Q: What does r2SCAN+rVV10 give for Tl3Al5As8 (space group P-4, tetragonal)?
A: The cell volume is 401.8 Å³ and the number of formula units Z is 1.

Task: estimate the r2SCAN result for Y2RuPd (space group P4/mmm, tetragonal).
Answer: cell volume 81.72 Å³ and number of formula units Z 1

Q: What does r2SCAN give for CuInP2Se6 (space group P31c)?
A: The cell volume is 506.2 Å³ and the number of formula units Z is 2.

Q: What does r2SCAN give for C2Si3 (space group R3m)?
A: The cell volume (hexagonal axes) is 353.0 Å³ and the number of atoms in the cell is 30.